Computed values

In experiments on K2Ca(SO4)2·H2O (P21/m), the formation enthalpy is -3177 kJ/mol for K2Ca(SO4)2(H2O), or -2.058 eV/atom (monoclinic). According to r2SCAN, syngenite (K2Ca(SO4)2·H2O) has an E_f of -1.99 eV atom⁻¹.